Simulation summary

[r2SCAN] Sr5Ca (P-62m): unit cell volume = 327.1 Å³, number of atoms in the cell = 6, volume per atom = 54.52 Å³
[SevenNet-l3i5 (machine-learned potential)] Ge4SnS3Te2 (I4mm): volume of the unit cell (20 atoms) = 501.7 Å³, volume per atom = 25.09 Å³